DFT results

| Formula | Symmetry | Theory | Result |
|---|---|---|---|
| SnGe2Se3 | Cm, monoclinic | PET-OMat-S (machine-learned potential) | unit cell volume (12 atoms) 307.6 Å³; volume per atom 25.64 Å³ |
| Zr2AgNiCu2In2 | P-4m2 | r2SCAN+rVV10 | unit cell volume 133.0 Å³; number of atoms in the cell 8; volume per atom 16.63 Å³ |
| KSr2BiF8 | I4/mmm, tetragonal | r2SCAN | unit cell volume 389.8 Å³; number of atoms in the cell 24 |
| K4Mg2OsTaO6F6 | P3m1, trigonal | r2SCAN+rVV10 | unit cell volume (40 atoms) 529.2 Å³ |
| Pb4SeS3 | Cmmm, orthorhombic | PBEsol | unit cell volume 422.1 Å³; number of formula units Z 2; volume per atom 26.38 Å³ |
| Ti2RuIr2Si2 | I-42d, tetragonal | r2SCAN | unit cell volume 412.2 Å³; number of formula units Z 4 |
| In3GaP3As | Amm2 | PBEsol | unit cell volume 394.9 Å³; number of formula units Z 2 |
| Ag6SbAsO8 | P23, cubic | PBEsol | unit cell volume 232.7 Å³; number of atoms in the cell 16; volume per atom 14.54 Å³ |